Q: What does r2SCAN+rVV10 give for C6H3B3F9K3 (P-1)?
A: The average Bader volume of K is 19.5 Å^3, the average Bader volume of B is 1.3 Å^3, the average Bader volume of C is 11.7 Å^3, the average Bader volume of H is 6.6 Å^3 and the average Bader volume of F is 15.6 Å^3.

Task: estimate the DFT (r2SCAN) result for EuNi2P4 (Fddd).
Answer: average Bader volume of Eu 18.9 Å^3, average Bader volume of Ni 12.8 Å^3 and average Bader volume of P 17.4 Å^3

Q: What does r2SCAN+U give for HfTiF6 (R-3m)?
A: The average Bader volume of Hf is 9.8 Å^3, the average Bader volume of Ti is 11.1 Å^3 and the average Bader volume of F is 16.9 Å^3.

Task: estimate the DFT (r2SCAN) result for the Y-Zn-Ga compound YZn6Ga6 (Immm).
Answer: average Bader volume of Y 16.6 Å^3, average Bader volume of Zn 14.9 Å^3 and average Bader volume of Ga 18.4 Å^3

Q: What does DFT (r2SCAN) give for CaGeIrO5 (C2/c)?
A: The average Bader volume of Ca is 11.8 Å^3, the average Bader volume of Ge is 7.8 Å^3, the average Bader volume of Ir is 12.4 Å^3 and the average Bader volume of O is 13.0 Å^3.

Task: estimate the r2SCAN+rVV10 result for tin bismuth arsenide (SnBiAs2) (R3m).
Answer: average Bader volume of Sn 24.5 Å^3, average Bader volume of Bi 28.0 Å^3 and average Bader volume of As 27.2 Å^3

Q: What does r2SCAN+rVV10 give for rubidium lithium barium chloride (RbLiBaCl4) (P21/m)?
A: The average Bader volume of Rb is 26.4 Å^3, the average Bader volume of Li is 3.4 Å^3, the average Bader volume of Ba is 27.2 Å^3 and the average Bader volume of Cl is 33.6 Å^3.

Q: What does DFT (r2SCAN) give for calcium indium aluminum sulfide (CaInAlS4) (Cmcm)?
A: The average Bader volume of Ca is 13.4 Å^3, the average Bader volume of In is 19.0 Å^3, the average Bader volume of Al is 5.3 Å^3 and the average Bader volume of S is 32.9 Å^3.

Task: estimate the DFT (r2SCAN) result for V6InSb (Pm-3).
Answer: average Bader volume of V 13.4 Å^3, average Bader volume of In 21.8 Å^3 and average Bader volume of Sb 24.4 Å^3

Q: What does r2SCAN+rVV10 give for barium strontium copper antimonide (BaSrCu2Sb2) (P-3m1)?
A: The average Bader volume of Ba is 27.8 Å^3, the average Bader volume of Sr is 19.6 Å^3, the average Bader volume of Cu is 20.3 Å^3 and the average Bader volume of Sb is 37.4 Å^3.

Q: What does r2SCAN+U give for CrLaTeO6 (P-31c)?
A: The average Bader volume of La is 19.2 Å^3, the average Bader volume of Cr is 7.7 Å^3, the average Bader volume of Te is 8.5 Å^3 and the average Bader volume of O is 14.2 Å^3.

Q: What does DFT (r2SCAN) give for lutetium iridium boride (LuIr3B2) (P6/mmm)?
A: The average Bader volume of Lu is 13.3 Å^3, the average Bader volume of Ir is 17.3 Å^3 and the average Bader volume of B is 6.8 Å^3.